Task: estimate the r2SCAN+rVV10, corrected for spin-orbit coupling result for YbCl₂ in Pbca, no. 61.
Answer: calculated band gap E_g 0.84 eV

Q: What does r2SCAN+U give for Ba₂MnB₆O₁₂ in R3̄, no. 148?
A: The B–O nearest-neighbor distance is 1.32 Å, the Mn–O nearest-neighbor distance is 2.22 Å and the Ba–O nearest-neighbor distance is 2.76 Å.

Task: estimate the r2SCAN result for Sr2Ru2GeN in Immm (remark: metallic, and in good metals electrons carry most of the heat).
Answer: Pugh's ductility index (B/G) 2.52, longitudinal wave speed c_L 4.82 km s⁻¹, transverse speed of sound 2.46 km s⁻¹, average elastic wave velocity v_m 2.76 km s⁻¹, Debye temperature T_D 297 K and minimum phonon thermal conductivity 0.71 W/(m·K)

Task: estimate the PBEsol result for In₃GaNSb₃ in R3m, no. 160.
Answer: lowest ω_opt(Γ) (< 0 if imaginary) 25.09 cm^-1